Computed values

With HSE, we obtain for KSrHgAs (F-43m) (on the lattice of KSrHgSb) a theoretical direct band gap of 1.173 eV.

Calculations on GaPdZr4(112) (P4/mcc, No. 124) with r²SCAN yield a WF of 3.77 eV.

With r²SCAN, we obtain for RhW3V4 (Pmmm, No. 47) a dNN(V–W) of 2.61 Å and a dNN(V–Rh) of 2.64 Å.

Calculations on GdCsTeSe (P6_3mc, No. 186) with r²SCAN+rVV10 yield a mean energy of the filled tellurium 5s states measured from the valence band edge of -9.93 eV, a number of 5p electrons per tellurium atom in filled states of 4.8, a mean energy of the filled tellurium 5p states measured from the valence band edge of -1.32 eV, a number of 4p electrons per selenium atom in filled states of 4.9 and a mean energy of the filled selenium 4p states measured from the valence band edge of -1.98 eV.